Calculated properties

Within rVV10, ReWS3Se (P3m1) is found to have a lowest Γ-point phonon frequency excluding acoustic modes (imaginary reported as negative) of 21.51 cm⁻¹.
Within r²SCAN+D3(BJ), gamma-gallium(II) selenide (R3m) (+1.6% uniaxial strain along [11-20], other dimensions held) is found to have a lowest Γ-point phonon frequency excluding acoustic modes (imaginary reported as negative) of 59.05 cm⁻¹.
Cr2VNb2N5 (R3m) was studied in MACE-MPA-0 (machine-learned potential), where its lowest Γ-point phonon frequency excluding acoustic modes (imaginary reported as negative) equals 55.88 cm⁻¹.
GaTl2NaF6 (P-3m1) was studied in PBEsol, where its lowest Γ-point phonon frequency excluding acoustic modes (imaginary reported as negative) equals 25.02 cm⁻¹, its direction-averaged optical dielectric constant equals 2.558, its static refractive index n(0) averaged over directions equals 1.599 and its refractive index difference n_e − n_o equals -0.157.
Within SevenNet-l3i5 (machine-learned potential), TaTiB2 (Amm2) is found to have a lowest Γ-point phonon frequency excluding acoustic modes (imaginary reported as negative) of 209.4 cm⁻¹.
PbSnTe2 (R3m) was studied in r²SCAN, where its lowest Γ-point phonon frequency excluding acoustic modes (imaginary reported as negative) equals 39.46 cm⁻¹.
ordered In0.6Ga0.4As0.8Sb0.2 (R3m) (-1% biaxial strain in the (0001) plane) was studied in r²SCAN, where its lowest Γ-point phonon frequency excluding acoustic modes (imaginary reported as negative) equals 29.01 cm⁻¹.
Within PET-OMAD-S (machine-learned potential), AlB4N5 (I-4) is found to have a lowest Γ-point phonon frequency excluding acoustic modes (imaginary reported as negative) of 432.9 cm⁻¹, a mean κ_lat (T = 300 K) of 158.8 W/(m·K), a κ_L (⊥ c, 300 K) of 160.5 W/(m·K), a κ_L along the c axis at 300 K of 155.4 W/(m·K) and a lattice thermal conductivity (κ_xx + κ_yy + κ_zz)/3 at 300 K with one isotope per element of 169.9 W/(m·K).
Within r²SCAN, PbBaSr2S4 (P2/m) is found to have a lowest Γ-point phonon frequency excluding acoustic modes (imaginary reported as negative) of 29.81 cm⁻¹, a direction-averaged optical dielectric constant of 5.366 and a static refractive index n(0) averaged over directions of 2.316.
AlSrN (P4/nmm) was studied in PBEsol, where its lowest Γ-point phonon frequency excluding acoustic modes (imaginary reported as negative) equals 98.93 cm⁻¹.
HfZn2O4 (Cmmm) was studied in PBEsol, where its lowest Γ-point phonon frequency excluding acoustic modes (imaginary reported as negative) equals 69.22 cm⁻¹, its direction-averaged optical dielectric constant equals 4.659 and its static refractive index n(0) averaged over directions equals 2.158.
AlGa2BN4 (P-42m) (+1.5% biaxial strain in the (001) plane) was studied in PBEsol, where its lowest Γ-point phonon frequency excluding acoustic modes (imaginary reported as negative) equals 196.4 cm⁻¹, its mean κ_lat (T = 300 K) equals 72.16 W/(m·K), its κ_L (⊥ c, 300 K) equals 78.07 W/(m·K), its κ_L along the c axis at 300 K equals 60.33 W/(m·K) and its lattice thermal conductivity (κ_xx + κ_yy + κ_zz)/3 at 300 K with one isotope per element equals 77.58 W/(m·K).
Within r²SCAN, TiZnSc2O6 (R-3) is found to have a lowest Γ-point phonon frequency excluding acoustic modes (imaginary reported as negative) of 123.6 cm⁻¹, a direction-averaged optical dielectric constant of 4.921, a static refractive index n(0) averaged over directions of 2.218 and a refractive index difference n_e − n_o of 0.035.
Within PET-OMat-S (machine-learned potential), YInSc2N4 (P2/m) is found to have a lowest Γ-point phonon frequency excluding acoustic modes (imaginary reported as negative) of 111.0 cm⁻¹.
AuV8 (I4/mmm) (+2% biaxial strain in the (001) plane) was studied in PBEsol, where its lowest Γ-point phonon frequency excluding acoustic modes (imaginary reported as negative) equals 105.8 cm⁻¹.
XeC2O4F2 (C2/m) was studied in r²SCAN+D3(BJ), where its lowest Γ-point phonon frequency excluding acoustic modes (imaginary reported as negative) equals 59.52 cm⁻¹.
Ba4O3 (P-43m) (+3.6% biaxial strain in the (111) plane, other dimensions held) was studied in PBEsol, where its lowest Γ-point phonon frequency excluding acoustic modes (imaginary reported as negative) equals 79.15 cm⁻¹.
Within PBEsol, GaAl2As2Bi (Cm) is found to have a lowest Γ-point phonon frequency excluding acoustic modes (imaginary reported as negative) of 48.72 cm⁻¹, a mean κ_lat (T = 300 K) of 13.47 W/(m·K) and a lattice thermal conductivity (κ_xx + κ_yy + κ_zz)/3 at 300 K with one isotope per element of 13.53 W/(m·K).
Within HSE06, MnCuScGe2 (I-4m2) (remark: doubtful) is found to have a lowest Γ-point phonon frequency excluding acoustic modes (imaginary reported as negative) of 94.29 cm⁻¹.
TlCdCsF4 (I4mm) was studied in r²SCAN+D3(BJ), where its lowest Γ-point phonon frequency excluding acoustic modes (imaginary reported as negative) equals -55.68 cm⁻¹, its direction-averaged optical dielectric constant equals 2.751, its static refractive index n(0) averaged over directions equals 1.659 and its refractive index difference n_e − n_o equals 0.006.
In2MgCl4 (C2/m) was studied in rVV10, where its lowest Γ-point phonon frequency excluding acoustic modes (imaginary reported as negative) equals 30.71 cm⁻¹.
Within r²SCAN, RuMgO4F (C2/m) is found to have a lowest Γ-point phonon frequency excluding acoustic modes (imaginary reported as negative) of -65.57 cm⁻¹.
Mo3TiCN3 (Pm-3m) was studied in HSE06, where its lowest Γ-point phonon frequency excluding acoustic modes (imaginary reported as negative) equals -277.0 cm⁻¹.
MgLu2HfO6 (R-3) was studied in HSEsol, where its lowest Γ-point phonon frequency excluding acoustic modes (imaginary reported as negative) equals 115.2 cm⁻¹.